{"compound": "MgSi2B12", "space_group": "Pnma", "system": "(101) surface, ending in B over SiB3, from the bulk band edges", "method": "r2SCAN", "surface EA [eV]": 3.0}
{"compound": "cubic Ce₃AlC", "space_group": "Pm3̄m", "system": "(111) face, terminated by half a plane of C over Ce₃Al", "method": "r2SCAN", "directionally averaged tensile surface stress [N/m]": 0.7}
{"compound": "Y3CoGa3Si2", "space_group": "P-62m", "method": "r2SCAN", "formation enthalpy [eV per atom]": -0.7}
{"compound": "orthorhombic C₁₁H₁₈N₈O₃", "space_group": "Pmn2₁", "method": "r²SCAN+rVV10", "number of 2p electrons per nitrogen atom in filled states": 4.0, "normalized first moment of the occupied N 2p projected density of states about the VBM [eV]": -4.54}